Formula, Symmetry, Case, experimental value, Method, Remark, Maximum site-projected spin moment [Bohr magnetons]
Tm2Si2O7, C2/m, -, -, hybrid DFT (HSE06), not the ground state, 1.974
GdScO₂, "R-3m, no. 166", under 12 GPa pressure, -, SCAN+rVV10, -, 6.834
MnZnGa4O8, F-43m, -, -, DFT (r2SCAN), -, 4.460
ZrVBr₆, "P-31m, no. 162", under 1.5 GPa pressure, -, vdW-DF2, -, 2.397
Cr7Se8, C2/m, -, -, hybrid DFT (HSE06), -, 3.716
HoBi2O4Cl, P4/mmm, -, -, DFT (PBEsol), -, 3.855
Na₃CrH₆, "C2/m, no. 12", -, -, HSEsol, -, 2.975
Y₂CoAuO₆, "R-3, no. 148", -, -, DFT (r2SCAN), doubtful, 0.655
Pr₂O₂S, "P-3m1, no. 164", -, -, HSEsol, -, 1.897
CaFeO₂Cl, "C2/m, no. 12", -, -, DFT (r2SCAN), not the ground state, 3.925
SrTiVO5, C2/c, "neutral Ti-on-V antisite, 32-atom cell", -, DFT (r2SCAN), "doubtful: differences from other cells or methods may come from unequal k-meshes, smearings or other settings", 0.707
CeAg₂In, "Fm-3m, no. 225", -, "ordered moment 0.97 μB (L21 type (Heusler), for Ce, 2.2 K, neutron diffraction)", OFR2, -, 0.853
CsNaMnH₆, "F-43m, no. 216", -, -, DFT (LDA), -, 2.994
LiLa₂FeO₆, "R-3, no. 148", -, -, rVV10, not the ground state, 2.269
Ba2SnMnO6, Fm-3m, -, -, HISS, not the ground state, 2.792
Fe₃Co₆Ni₂Pd₄, "Cm, no. 8", "Cm ordering, 33% unlike pairs", -, HSEsol, -, 3.288